At the r2SCAN with HSE06 band edges level, TaIr on GaN(0001) (remark: this method failed its lab check) shows an electron barrier of 1.63 eV and a hole barrier of 1.52 eV.

According to r2SCAN with HSE06 band edges, YAg on GaN(10-10) (remark: this method failed its lab check) has an electron barrier of 0.91 eV and a hole barrier of 2.24 eV.

According to r2SCAN with HSE06 band edges, Sc5Si3 on Si(110) has an electron barrier of 0.206 eV and a hole barrier of 0.913 eV.

According to r2SCAN+rVV10 with HSE06 band edges, the PtSe2(0001) [P-3m1]/Zn2V2O7(021) [C2/m] interface (remark: this method failed a lab check: a barrier's change between two metals on one substrate) has an electron barrier of 0.450 eV and a hole barrier of 3.00 eV.

At the r2SCAN+rVV10 with HSE06 band edges level, the DyH2(110) [Fm-3m]/CaS(100) [Fm-3m] interface (remark: this method failed a lab check: a barrier's change between two metals on one substrate; 4f levels left out) shows an electron barrier of 0.247 eV and a hole barrier of 3.15 eV.

According to r2SCAN with HSE06 band edges, PdSn3 on AlGaSb2(001) (remark: this method failed its lab check) has an electron barrier of 0.47 eV and a hole barrier of 0.38 eV.

At the r2SCAN with HSE06 band edges level, Er3Si5 on ZnTe(110) (remark: this method failed a lab check: a barrier's change between two contacts on one III–V crystal; this method failed a lab check: a barrier's change between two nitrides or other such compounds on Si or Ge; 4f levels left out) shows an electron barrier of 0.789 eV and a hole barrier of 1.17 eV.

According to r2SCAN+rVV10 with HSE06 band edges, P63/mcm Ti5Si3(10-10) on R-3c GaF3(01-12) (remark: this method failed a lab check: a barrier's change between two metals on one substrate) has an electron barrier of 0.88 eV and a hole barrier of 6.89 eV.

At the r2SCAN+rVV10 with HSE06 band edges level, R-3m Bi(01-12) on F-43m AgI(110), fit 3 (remark: this method failed a lab check: a barrier's change between two metals on one substrate) shows an electron barrier of 1.13 eV and a hole barrier of 1.15 eV.

At the r2SCAN with HSE06 band edges level, ErAs on 4H-SiC(0001) (remark: this method failed its lab check; 4f levels left out) shows an electron barrier of 1.74 eV and a hole barrier of 1.40 eV.

At the r2SCAN+rVV10 with HSE06 band edges level, Al(001) on Si-ended La2SiO5(010) (X1 oxyorthosilicate structure) shows an electron barrier of 1.74 eV.

At the r2SCAN with HSE06 band edges level, Pd2Ga on InGaAs2(110) (remark: this method failed its lab check) shows an electron barrier of 0.01 eV and a hole barrier of 0.51 eV.